DFT results

compound; space group; case; theory; remark; result
Nb4CoNi; I422, #97; -; r²SCAN; -; "spectral reflectance R(λ) at 450 nm 58 %; spectral reflectance R(λ) at 550 nm 60 %; spectral reflectance R(λ) at 633 nm 64 %; spectral reflectance R(λ) at 650 nm 64 %"
NaCu2UI8; P-1, #2; -; r2SCAN+U; -; "calculated E_g (direct) 0.33 eV; calculated band gap including spin-orbit coupling 0.15 eV"
Sn3SSe3Te2; P3m1, #156; in the unit cell of Zr3SSe3Te2; r2SCAN+D3(BJ); -; "mean distance to the closest neighbouring atom 2.732 Å; Sn-site bond length averaged over the 6 nearest neighbours 2.756 Å"
Mn4RuIr2Ga; I-4m2; (112) surface; r²SCAN; -; E_vac − E_F 4.35 eV
Sr4As2Te; I4_1/amd, #141; neutral Te_As, relative to the pure elements, supercell of 28 atoms; optB86b-vdW; doubtful: it includes the strain energy of another functional's geometry; defect formation energy -0.29 eV
Ca3Mg3Zn2; P-62m, #189; -; PET-OMAD-S (machine-learned potential); -; incompressibility 31 GPa
TiPd2In2; Pmmn, #59; -; r²SCAN; -; "number of 3d electrons per titanium atom in filled states 2.7; mean energy of the filled titanium 3d states measured from the Fermi level -1.83 eV; number of 4d electrons per palladium atom in filled states 9.3; mean energy of the filled palladium 4d states measured from the Fermi level -3.64 eV; number of 5s electrons per indium atom in filled states 1.1; mean energy of the filled indium 5s states measured from the Fermi level -5.87 eV"
ordered Cd0.5Zn0.5Se0.25Te0.75; P-4m2, #115; -; GGA-PBEsol; doubtful; "mean clamped-ion dielectric constant 9.447; long-wavelength refractive index n_∞ averaged over polarisation directions 3.074"
C18H26N2O14S2; P-1, #2; -; r2SCAN+rVV10 shifted to the HSE06 gap; -; "index of refraction at 18° to the b-axis for a wavelength of 589 nm 1.55; refractive index at 589 nm for light polarized at 17° to a 1.80; principal index of refraction at λ = 589 nm with vibration direction 31° from c 1.87"
wurtzite AlN; P6_3mc, #186; Li_Al-Y_Al complex; HSE06; -; "net spin magnetic moment m_s at defect charge -1 1 Bohr magnetons; net spin magnetic moment m_s at defect charge -2 0 Bohr magnetons"
SrCu3Se3; R-3, #148; -; r²SCAN; -; "ε″ (interband, 0.5 eV) 23; ε″ (interband, 0.75 eV) 9.2; ε″ (interband, 1 eV) 4.1; ε″ (interband, 1.25 eV) 0.75; ε″ (interband, 1.5 eV) 0.16; ε″ (interband, 2 eV) 1.1"
AgMoCl6; R-3; -; r2SCAN+U+rVV10; -; "Ag magnetic moment -0.18 Bohr magnetons; Mo magnetic moment 1.17 Bohr magnetons; Cl magnetic moment -0.06 Bohr magnetons"
In14GaBi; P4/mmm, #123; -; r²SCAN; -; "In-5s N(E_F) per eV per In atom 0.13; In-5p N(E_F) per eV per In atom 0.28; Ga-4s N(E_F) per eV per Ga atom 0.13; Ga-4p N(E_F) per eV per Ga atom 0.37; Bi-6s N(E_F) per eV per Bi atom 0.040; Bi-6p N(E_F) per eV per Bi atom 0.46"
cubic Y2O3; Ia-3; Zr on Y's site next to a vacancy of O; PBE0; -; "ε(2+/3+) − E_v 3.24 eV; ε(+/2+) − E_v 4.13 eV; ε(0/+) − E_v 5.35 eV; ε(-/0) − E_v 5.68 eV; ε(2-/-) − E_v 5.97 eV"
hexagonal Dy (10-10) grown on cubic BaTe (100); -; -; r2SCAN+rVV10; this method failed a lab check: work of separation; interface separation energy 0.852 J m⁻²
Pb3Nb2O8; R-3m; -; GGA-PBEsol; -; "min. optical phonon freq. at Γ (imag. as negative) -48.81 cm⁻¹; mean clamped-ion dielectric constant 5.531; long-wavelength refractive index n_∞ averaged over polarisation directions 2.352; birefringence Δn (n_e − n_o) 0.064"
LaY3Mg; C2/m; -; r²SCAN; -; maximum integrated spin magnetization within an atomic sphere 0.32 Bohr magnetons
orthopyroxene MgGeO3; -; V_O, crystallographic site 8c, frac. coords. [0.03, 0.69, 0.49]; r2SCAN with HSE06 band edges; further charges may be stable; "ε(0/2+) − E_v 2.46 eV; E_c − ε(0/2+) 2.53 eV"
Zn3TeS2; Cc, #9; -; the study of doping limits (r2SCAN+rVV10, against HSE06's band edges); -; "n-type doping limit below the CBM 0.26 eV; p-type pinning level E_pin − E_VBM -0.34 eV; doping limit (lesser of n-type and p-type) -0.34 eV"
Mg3Y3Au2Cu; P-62m, #189; (11-20) biaxial strain, ε = +2.4%; LDA; -; density of states N(E) averaged over approximately E_F ± 0.2 eV 0.815 states/eV per atom
Mg2Sc2Si2O; I4/mmm, #139; -; GGA-PBEsol; -; min. optical phonon freq. at Γ (imag. as negative) 108.5 cm⁻¹
AlTa2Te4; P2_1/c, #14; -; r2SCAN+rVV10; -; Fermi-level density of states 0.41 per eV per atom
6H SiC (10-10) grown on hexagonal AlN (10-10); -; -; r2SCAN+rVV10; -; "interface separation energy 4.45 J m⁻²; closest atomic contact across the interface 1.76 Å; interface dipole Δ 1.85 eV"
La4Ir6O19; I23; -; r2SCAN, at 300 K with vibrations; -; vibrationally corrected r²SCAN volume at room temperature 12.97 Å³/atom